Calculated properties

formula, symmetry, case, theory, transition level above valence band (+1/0) [eV], transition level below conduction band (+1/0) [eV], transition level above valence band (0/-2) [eV], transition level below conduction band (0/-2) [eV]
wurtzite aluminium nitride, "P63mc, No. 186", O_i defect, r2SCAN with HSE06 band edges, 1.21, 4.39, 3.37, 2.23